At the r²SCAN with spin–orbit coupling level, n-type conduction in Bi1 Sc1 Te3 (R3m) (remark: The undoped crystal's own electrons and holes change the coefficient by 10 μV/K or more up to 10¹⁹ per cm³ at 300 K, up to 10¹⁹ at 600 K and up to 10²⁰ at 900 K, and the second set's often at heavier doping and lower temperature too. Those values, of which some even have their sign reversed, hang on the gap, and on giving electrons and holes the same relaxation time. r2SCAN usually makes a gap too narrow. HSE06 gives these bands a gap of 0.02 eV) shows a Seebeck coefficient S at T = 600 K and doping concentration 1e+19 cm⁻³ of -54 uV/K and a Seebeck coefficient S at T = 600 K and doping concentration 1e+20 cm⁻³ of -110 uV/K. At the r²SCAN with spin–orbit coupling level, electrons in Zn3Al2Te6 (R3) shows a Seebeck coefficient S at T = 600 K and doping concentration 1e+18 cm⁻³ of -714 uV/K, a Seebeck coefficient S at T = 600 K and doping concentration 1e+19 cm⁻³ of -516 uV/K, a Seebeck coefficient S at T = 600 K and doping concentration 1e+20 cm⁻³ of -319 uV/K and a Seebeck coefficient S at T = 600 K and doping concentration 1e+21 cm⁻³ of -130 uV/K.